First-principles data

Calculations on CaYAuZn [F4̄3m] with r²SCAN yield an unscreened Drude plasma energy of 4.97 eV, a lowest plasmon frequency of 12.07 eV, a negative of the ratio of the real to the imaginary part of the permittivity at 633 nm of 0.33, a solar absorptance of an opaque sample of 36 %, a daylight transmission at 10 nm thickness of 46 % and a mean interband ε″ (800–2500 nm) of 24.
With r²SCAN, we obtain for Sc₂Ni₃Zn₂ [R3̄m] an unscreened Drude plasma energy of 4.15 eV, a lowest bare plasma energy over all polarisations of 3.74 eV, a lowest plasmon frequency of 12.24 eV, a solar absorptance of an opaque sample of 43 %, a daylight transmission at 10 nm thickness of 27 % and a hyperbolic window width of 0.00 eV.
Calculations on Ag₃ThBr₂Cl₆ [C2/m] with r2SCAN+rVV10 yield an unscreened Drude plasma energy of 1.29 eV, a lowest bare plasma energy over all polarisations of 1.06 eV, a lowest plasmon frequency of 0.98 eV, an energy width of the transparent range above the plasmon of 0.00 eV, a solar absorptance of an opaque sample of 88 % and a daylight transmission at 10 nm thickness of 93 %.
With r²SCAN, we obtain for Sr₂IrAgN [P4/mmm] an unscreened Drude plasma energy of 4.69 eV, a lowest bare plasma energy over all polarisations of 3.22 eV, a lowest plasmon frequency of 8.64 eV, a negative of the ratio of the real to the imaginary part of the permittivity at 633 nm of 0.44, a solar absorptance of an opaque sample of 47 % and a daylight transmission at 10 nm thickness of 43 %.